compound  space group  case  theory  remark  highest phonon wavenumber at q = 0 (without LO–TO splitting) [1/cm]
Ag3AuTeSe  R3  -0.8% biaxial strain in the (0001) plane  DFT (PBEsol)  without LO-TO splitting  191
Zr₂VMo₂  R3̄m  in the Ti₂VMo₂ lattice  hybrid DFT (HSE06)  without LO-TO splitting  293
tantalum(IV) telluride  P6₃/mmc  in the VTe₂ lattice  vdW-DF2  without LO-TO splitting  193
aluminum orthoniobate  Cmmm  -  r2SCAN+D3(BJ)  without LO-TO splitting  847
PdAu2F8  P21/c  -  DFT (r2SCAN)  without LO-TO splitting  617
Ca₂CoPtN  P4/mmm  -  DFT (PBEsol)  without LO-TO splitting  918
CdZrIrNi  F4̄3m  -  DFT (PBEsol)  without LO-TO splitting  194
LaYPt₂  Amm2  +0.8% equibiaxial strain in (001)  DFT (PBEsol)  without LO-TO splitting  155